DFT results

According to LDA, Ta₂CrFe₂Ru in C2/m (remark: another spin order may be lower) has a net magnetic moment of 0.85 μB/formula unit.
According to r2SCAN, BaMn₂Ru₄O₁₁ in C2/c has a net magnetic moment of 2.00 μB/formula unit.
According to HSE06, Na₂MnSnS₄ in I-4 has a net magnetic moment of 0.00 μB/formula unit.
At the r²SCAN+U level, Zn2Ni11O13 in Immm shows a net magnetic moment of 0.00 μB/formula unit.
At the r2SCAN level, Hf2S3 in R3m (remark: the magnetic order is undecided) shows a net magnetic moment of 1.53 μB/formula unit.
At the r2SCAN level, CoFe in Pm-3m shows a net magnetic moment of 4.77 μB/formula unit.
According to r2SCAN, Sc₂TiSi₂ in P4/mbm has a net magnetic moment of 0.00 μB/formula unit.
At the r2SCAN level, V₆SnSi in Pm-3 shows a net magnetic moment of 1.39 μB/formula unit.
At the r2SCAN level, CoCu3Al6 in P3m1 shows a net magnetic moment of 0.00 μB/formula unit.
According to r2SCAN, TiGe5 in I4/mcm has a net magnetic moment of 0.00 μB/formula unit.
At the r2SCAN level, Zr₃InC in Pm-3m shows a net magnetic moment of 0.00 μB/formula unit.
According to r2SCAN, LiNpN2 in I41/amd has a net magnetic moment of 2.0 μB/formula unit.
At the r²SCAN+D4 level, Li₂C₂H₂N₁₀·3H₂O in P-1 shows a net magnetic moment of 0.00 μB/formula unit.
According to r2SCAN, CsF₃ in R-3m has a net magnetic moment of 0.00 μB/formula unit.
According to r2SCAN, Sc₂N in I4₁/amd has a net magnetic moment of 0.8 μB/formula unit.
According to r2SCAN, Co₅MnSe₈ in F-43m has a net magnetic moment of 2.00 μB/formula unit.
According to LDA, Ba₂CoVO₆ in Fm-3m (remark: doubtful: the run may have ended in a false, metastable or unconverged electronic or spin state; another spin order may be lower) has a net magnetic moment of 1.89 μB/formula unit.
At the r2SCAN level, Li₄TeO₅ in P-1 shows a net magnetic moment of 0.00 μB/formula unit.
According to r2SCAN, NaBa₄Ga₂B₈O₁₈Br₃ in P4₂nm has a net magnetic moment of 0.00 μB/formula unit.
At the r2SCAN level, Y₂MgB₄O₁₀ in P2₁/c shows a net magnetic moment of 0.00 μB/formula unit.
According to r2SCAN, YCo₂NiZn₂ in P6/mmm has a net magnetic moment of 0.00 μB/formula unit.
According to r2SCAN, Bi₂Mg₄O₉ in P-3c1 has a net magnetic moment of 0.00 μB/formula unit.
According to r2SCAN, 1T-VSe2 in P-3m1 has a net magnetic moment of 1.08 μB/formula unit.
According to MS0, Co₂NiGeSi₂ in P4/mmm (remark: another spin order may be lower) has a net magnetic moment of 1.50 μB/formula unit.